barium iron hydride BaFe₂H₆ (P6/mmm, hexagonal) by r²SCAN -> cell volume (Z = 1) 92.88 Å³
ordered Sn₀.₂₅Si₀.₇₅ (R3m, rhombohedral) by SevenNet-0 (machine-learned potential) -> cell volume (hexagonal axes, 12 atoms) 281.4 Å³
Sr₂SbSnP (P2₁/m, monoclinic) by PET-MAD-S 1.6 (machine-learned potential) -> cell volume 336.5 Å³, number of formula units Z 2
K₂TlPO₄ (Imm2, orthorhombic) by SCAN -> unit cell volume (Z = 2) 271.3 Å³
manganese mercury sulfide MnHgS₂ (P3m1, trigonal) by SevenNet-0 (machine-learned potential) -> volume of the unit cell 294.7 Å³, number of atoms in the cell 12
Cu3SbTe4 (C2/m) by GGA-PBEsol -> volume of the unit cell 365.8 Å³, number of atoms in the cell 16, volume per atom 22.86 Å³
Na-Hg compound Na₃Hg (Fm-3m, cubic) by LDA -> unit cell volume 368.3 Å³, number of formula units Z 4
AgH2OCl (Pmma) by PET-MAD-S 1.6 (machine-learned potential) -> conventional cell volume 142.0 Å³, number of formula units Z 2
Mg6SSe5 (Cm) by PET-OMat-S (machine-learned potential) -> conventional cell volume 630.9 Å³, number of atoms in the cell 24
cesium lithium scandium antimonide Cs₂LiScSb₂ (P-4m2, tetragonal) by r²SCAN -> unit-cell volume (Z = 1) 219.4 Å³
antiperovskite Sc₃InB by AM05 -> unit cell volume (5 atoms) 99.79 Å³
MnRhIr (I4mm) by r²SCAN -> unit cell volume 82.32 Å³, number of atoms in the cell 6, volume per atom 13.72 Å³